First-principles data

full matrix elements in PBEsol, on HSE06's bands predicts that Sr2PbO4-type Cd2O4Sn (carriers: electrons) has an electron mobility calculated with full electron–phonon matrix elements of 350 cm²/(V s).